At the a dielectric-dependent hybrid + spin-orbit coupling level, a LaLuO3/BaZrO3 heterostructure, pseudomorphic on LaLuO3(001) (remark: this method failed a lab check: barrier for electrons) shows an electron barrier from the first layer into the second of -1.932 eV.